Computed values

- Tm2Fe2Si2C (C2/m): r2SCAN (remark: metallic, and in good metals electrons carry most of the heat) Pugh's ratio B/G 1.38, longitudinal wave velocity 5.22 km s⁻¹, shear sound velocity 3.17 km s⁻¹, Debye-averaged speed of sound 3.51 km s⁻¹, Debye characteristic temperature 423 K, minimum phonon thermal conductivity 1.1 W/m-K
- film of PbS(100) on CuGaO2(01-12): r²SCAN+rVV10 interface separation energy 0.687 J m⁻², minimum interfacial distance 2.63 angstrom, interfacial dipole shift -0.717 eV
- lithium scandium rhodium oxide Li2ScRhO4 (P2/m): SevenNet-l3i5 (machine-learned potential) lowest optical phonon frequency at Γ (imaginary shown as negative) 84.94 cm^-1
- RbPt(SO4)2 (P-1), at 300 K: r2SCAN median group speed of heat-carrying modes in the direction of poorest heat conduction 1.0 km s⁻¹, median relaxation time of heat-carrying phonons along the lowest-κ direction 5.7 ps
- Li4Ba6Sr6Ag2Sc6Hf3O24Te6 (Immm): HSE06 theoretical band gap 3.06 eV
- Sc-Ir-Ga compound ScIr2Ga4 (R-3m): r2SCAN DOS near EF (about ±0.2 eV) 0.419 states/eV per atom
- Ba-Au-In compound BaAu2In2 (I4/mmm): r2SCAN imaginary dielectric function ε2 (interband only) at 0.5 eV 31, imaginary dielectric function ε2 (interband only) at 0.75 eV 20, imaginary dielectric function ε2 (interband only) at 1 eV 18, imaginary dielectric function ε2 (interband only) at 1.25 eV 28, imaginary dielectric function ε2 (interband only) at 1.5 eV 30, imaginary dielectric function ε2 (interband only) at 2 eV 15
- half-Heusler ScNiBi (F-43m): r2SCAN scandium phonon band centre 205 cm^-1, nickel phonon band centre 174 cm^-1, bismuth phonon band centre 104 cm^-1
- CaIrGa5 (P4/mmm): r2SCAN R at λ = 450 nm 55 %, R at λ = 550 nm 62 %, R at λ = 633 nm 65 %, R at λ = 650 nm 65 %
- La3TeO7 (Cmcm): r2SCAN EFG Vzz (Te) 11.1 ×10²¹ V/m², quadrupole asymmetry parameter for tellurium 0.15
- strontium metatantalate (C2/m), under biaxial strain of +1.5% in the (100) plane, other dimensions fixed: PBE0 theoretical minimum direct band gap 6.441 eV; vs observed: unstrained SrTa2O6 (orthorhombic, Pnma): band gap = 4.4 eV
- scandium indium aluminum nitride ScInAlN3 (P3m1): PBEsol cell volume per atom 10.7 Å³/atom
- Zr-Cu-Au-Zn compound ZrCuAuZn (F-43m): MACE-MPA-0 (machine-learned potential) B0 120 GPa
- Ba2LaFe2O7 (I4/mmm): HSE06 theoretical band gap 0.00 eV
- Ba-Ag-In compound Ba2Ag5In5 (Amm2): r2SCAN absorption cross section per particle volume (C_abs/V) for a small sphere immersed in water, 400 to 700 nm 16 μm²/μm³, absorption cross section per particle volume (C_abs/V) for a small sphere immersed in water, 700 to 1350 nm 4.9 μm²/μm³
- TiSi2-type titanium digermanide, dilute solid solution of indium: r2SCAN (remark: it replaces Ge) solution energy at the solubility limit 0.77 eV, volume change ΔV 8.4 Å³ per solute atom
- scandium gallium silicide ScGaSi (C2/m): r2SCAN absorption cross section per particle volume (C_abs/V) for a small sphere immersed in water, 400 to 700 nm 12 μm²/μm³, absorption cross section per particle volume (C_abs/V) for a small sphere immersed in water, 700 to 1350 nm 4.3 μm²/μm³
- Ni-Zn-In compound Ni8Zn2In (C2/m): r²SCAN+SOC magnetization due to electron spin 0.23 T
- a-SiO2-Ga2O3-SnO2-In2O3 (27.8 mol% SnO2, 19.2 mol% Ga2O3 and 13.2 mol% In2O3, balance SiO2): r²SCAN+rVV10 (remark: a learned potential made the glass) density ρ 4.906 g/cm3, E 89.9 GPa, average cation coordination 4.79, bond length (mean) 1.921 angstrom, energy of formation -2.18 eV/atom
- CdZrSi2O7 (C2): LDA theoretical band gap 3.59 eV
- manganese silicide Mn6Si5 (Ibam): r2SCAN max. atomic moment 3.30 μ_B, magnetization 1.29 T, modulus of the electron spin polarization P(EF) 18 %, energy gain of the FM state over the most stable alternative spin configuration 15 meV per magnetic atom
- Ba-Mg-Au compound BaMg2Au2 (I4/mmm): PBEsol+SOC resistivity at room temperature with current parallel to a 17 μΩ cm, c-axis resistivity at room temperature 21 μΩ cm
- Ni-Cu-Al compound Ni5Cu2Al (Pbam): r2SCAN formation energy -0.14 eV/atom
- sodium manganese fluoride NaMnF4 (P2_1/c), (010) face, F-terminated, with F and NaMn beneath: r²SCAN+U surface relaxation Δz of the outer F atoms (relative to the slab center, outward positive) 0.00 angstrom